DFT results

According to DD-RSH-CAM, H vacancy in C4H6AgN3 (I-42d) (site 16e at 0.06 0.62 0.63) has a transition level ε(1+/0) measured from the VBM of 1.23 eV, a transition level ε(1+/0) measured down from the CBM of 5.21 eV, a transition level ε(0/1-) measured from the VBM of 4.48 eV and a transition level ε(0/1-) measured down from the CBM of 1.97 eV.
At the DD-RSH-CAM level, Nb on Cu's site in sulvanite Cu3NbTe4 (P-43m) shows a transition level ε(1+/0) measured from the VBM of 0.61 eV, a transition level ε(1+/0) measured down from the CBM of 1.02 eV, a transition level ε(0/1-) measured from the VBM of 1.27 eV and a transition level ε(0/1-) measured down from the CBM of 0.36 eV.
According to r2SCAN with HSE06 band edges, a substitutional boron impurity at the silicon site (B_Si) in sillimanite (Al₂SiO₅) (remark: further charges may be stable) has a transition level ε(0/1-) measured from the VBM of 1.80 eV and a transition level ε(0/1-) measured down from the CBM of 5.27 eV.
At the r2SCAN with HSE06 band edges level, Te on Cu's site in Cu10Te4S13 (Cm) (site 2a at 0 0 0) shows a transition level ε(1+/0) measured from the VBM of 0.47 eV, a transition level ε(1+/0) measured down from the CBM of 0.78 eV, a transition level ε(0/1-) measured from the VBM of 1.02 eV and a transition level ε(0/1-) measured down from the CBM of 0.23 eV.
At the r2SCAN with HSE06 band edges level, a vanadium-on-calcium antisite in monoclinic V₂CaO₆ (C2/m) shows a transition level ε(3+/2+) measured from the VBM of 1.31 eV, a transition level ε(3+/2+) measured down from the CBM of 3.20 eV, a transition level ε(2+/1+) measured from the VBM of 2.10 eV, a transition level ε(2+/1+) measured down from the CBM of 2.41 eV, a transition level ε(1+/0) measured from the VBM of 3.17 eV and a transition level ε(1+/0) measured down from the CBM of 1.34 eV.
At the HSE06 hybrid DFT level, Li on Ga's site next to interstitial H in beta-Ga2O3 (C2/m) shows a transition level ε(1+/0) measured from the VBM of 1.05 eV, a transition level ε(1+/0) measured down from the CBM of 3.14 eV, a transition level ε(0/1-) measured from the VBM of 1.33 eV and a transition level ε(0/1-) measured down from the CBM of 2.85 eV.
At the r2SCAN with HSE06 band edges level, the lanthanum vacancy (V_La) in orthorhombic perovskite TmLaO₃ (remark: 4f levels left out) shows a transition level ε(1+/1-) measured from the VBM of 1.23 eV, a transition level ε(1+/1-) measured down from the CBM of 5.22 eV, a transition level ε(2-/3-) measured from the VBM of 1.53 eV and a transition level ε(2-/3-) measured down from the CBM of 4.92 eV.
According to HSE06 hybrid DFT, the oxygen vacancy (V_O) in baddeleyite-type NbON (P2₁/c) (remark: further charges may be stable) has a transition level ε(2+/1+) measured from the VBM of 2.13 eV, a transition level ε(2+/1+) measured down from the CBM of 0.63 eV, a transition level ε(1+/0) measured from the VBM of 2.41 eV and a transition level ε(1+/0) measured down from the CBM of 0.35 eV.
According to HSE06 hybrid DFT, an interstitial hydrogen atom (Hᵢ) in monoclinic PtP₂S₆ (C2) has a transition level ε(1+/0) measured from the VBM of 1.41 eV, a transition level ε(1+/0) measured down from the CBM of 0.50 eV, a transition level ε(0/1-) measured from the VBM of 1.67 eV and a transition level ε(0/1-) measured down from the CBM of 0.24 eV.
According to r2SCAN meta-GGA, Cl on O's site in amorphous Zr2Al2O7 (mean over sites) (remark: the same calculation in HSE06 failed its lab check; a learned potential made the glass) has a transition level ε(1+/0) measured from the VBM of 3.54 eV, a transition level ε(0/1-) measured from the VBM of 3.62 eV and a transition level ε(1+/1-) measured from the VBM of 3.58 eV.
At the DD-RSH-CAM level, a substitutional indium impurity at the cadmium site (In_Cd) in monoclinic CdAg₂GeTe₂Se₂ (C2) shows a transition level ε(1+/0) measured from the VBM of 1.00 eV and a transition level ε(1+/0) measured down from the CBM of 0.01 eV.
According to r2SCAN with HSE06 band edges, the oxygen self-interstitial (Oᵢ) in triclinic Bi₃SbO₇ (P1̄) (remark: further charges may be stable) has a transition level ε(0/2-) measured from the VBM of 1.15 eV and a transition level ε(0/2-) measured down from the CBM of 2.38 eV.
According to r2SCAN meta-GGA, a substitutional zinc impurity at the gallium site (Zn_Ga) in GaN has a transition level ε(0/1-) measured from the VBM of 0.20 eV. In the lab, GaN (P63mc) shows a defect level above the valence band of 0.48 eV (for Zn, acceptor, one of five Zn levels).
At the r2SCAN with HSE06 band edges level, a fluorine-on-selenium antisite (F_Se) in 4M-YSeF (site 2e at 0.16 0.25 0.99) (remark: further charges may be stable) shows a transition level ε(1+/0) measured from the VBM of 2.98 eV and a transition level ε(1+/0) measured down from the CBM of 0.07 eV.
At the HSE06 hybrid DFT level, the zinc vacancy (V_Zn) in rhombohedral PtZnBa₃O₆ (R3̄c) (remark: further charges may be stable) shows a transition level ε(0/1-) measured from the VBM of 0.66 eV, a transition level ε(0/1-) measured down from the CBM of 3.65 eV, a transition level ε(1-/2-) measured from the VBM of 1.08 eV and a transition level ε(1-/2-) measured down from the CBM of 3.23 eV.
According to r2SCAN meta-GGA, a substitutional lutetium impurity at the hafnium site next to a substitutional lutetium impurity at the hafnium site (Lu_Hf–Lu_Hf) in m-HfO₂ (remark: the host may rearrange around Lu_Hf–Lu_Hf(0)) has a transition level ε(0/2-) measured from the VBM of 0.35 eV.
According to r2SCAN with HSE06 band edges, a substitutional strontium impurity at the cesium site (Sr_Cs) in orthorhombic CsOH·2H₂O (Pca2₁) (site 4a at 0.15 0.4 0.39) has a transition level ε(1+/0) measured from the VBM of 5.92 eV, a transition level ε(1+/0) measured down from the CBM of 0.51 eV, a transition level ε(0/1-) measured from the VBM of 6.14 eV and a transition level ε(0/1-) measured down from the CBM of 0.28 eV.
At the r2SCAN with HSE06 band edges level, an interstitial copper atom (Cuᵢ) in hexagonal LaHPo (P6̄m2) shows a transition level ε(2+/1+) measured from the VBM of 0.18 eV, a transition level ε(2+/1+) measured down from the CBM of 2.05 eV, a transition level ε(1+/0) measured from the VBM of 2.22 eV and a transition level ε(1+/0) measured down from the CBM of 0.02 eV.
According to DD-RSH-CAM, the oxygen vacancy (Vac_O) in ε-V₄Ag₂O₁₁ (site 4i at 0.18 0 0.02) (remark: further charges may be stable) has a transition level ε(2+/1+) measured from the VBM of 0.69 eV and a transition level ε(2+/1+) measured down from the CBM of 2.13 eV.
According to HSE06 hybrid DFT, a substitutional magnesium impurity at the lithium site (Mg_Li) in trigonal Li₂PtI₆O₁₈ (P3) (site 1a at 0 0 0) has a transition level ε(1+/0) measured from the VBM of 2.39 eV, a transition level ε(1+/0) measured down from the CBM of 1.15 eV, a transition level ε(0/1-) measured from the VBM of 2.63 eV and a transition level ε(0/1-) measured down from the CBM of 0.91 eV.
At the HSE06 hybrid DFT level, a substitutional magnesium impurity at the aluminum site next to a substitutional zinc impurity at the aluminum site (Mg_Al–Zn_Al) in alpha-Al₂O₃ (R3̄c) shows a transition level ε(1+/0) measured from the VBM of 0.40 eV, a transition level ε(1+/0) measured down from the CBM of 7.71 eV, a transition level ε(0/1-) measured from the VBM of 0.93 eV, a transition level ε(0/1-) measured down from the CBM of 7.18 eV, a transition level ε(1-/2-) measured from the VBM of 1.65 eV and a transition level ε(1-/2-) measured down from the CBM of 6.46 eV.
At the r2SCAN with HSE06 band edges level, interstitial H in MgAl2TiO6 (R3) shows a transition level ε(1+/1-) measured from the VBM of 4.26 eV and a transition level ε(1+/1-) measured down from the CBM of 0.98 eV.
At the r2SCAN+rVV10 with HSE06 band edges level, a substitutional molybdenum impurity at the arsenic site (Mo_As) in tetragonal Li₂KAsSe₄ (I4̄2m) (remark: further charges may be stable) shows a transition level ε(1+/0) measured from the VBM of 1.03 eV and a transition level ε(1+/0) measured down from the CBM of 0.76 eV.
At the HSE06 hybrid DFT level, a substitutional lanthanum impurity at the strontium site (La_Sr) in tetragonal ZnSrAsF (P4/nmm) (remark: further charges may be stable) shows a transition level ε(1+/0) measured from the VBM of 1.49 eV and a transition level ε(1+/0) measured down from the CBM of 0.01 eV.